Simulation summary

With DFT (r2SCAN), we obtain for the (101) surface of TlAgS (space group Pnma) (ending in Ag over Tl2S) a calculated forbidden gap width at the crystal surface of 0.65 eV.